According to r2SCAN+rVV10, hexagonal Hf2I3Br3 (No. 189) has a V_zz(Hf) of -29.8 ×10²¹ V/m², a (V_xx − V_yy)/V_zz at the Hf site of 0.00, a Hf quadrupolar coupling magnitude of 2427 MHz, a position of the highest-frequency peak in the hafnium NQR spectrum of 520 MHz, a V_zz(I) of 15.7 ×10²¹ V/m² and a (V_xx − V_yy)/V_zz at the I site of 0.90.

At the r2SCAN level, Ni4GaP (Pmc21) shows a V_zz(Ga) of -2.79 ×10²¹ V/m², a (V_xx − V_yy)/V_zz at the Ga site of 0.44, a Ga quadrupolar coupling magnitude of 11.5 MHz, a position of the highest-frequency peak in the gallium NQR spectrum of 5.96 MHz, a V_zz(P) of -2.23 ×10²¹ V/m² and a (V_xx − V_yy)/V_zz at the P site of 0.94.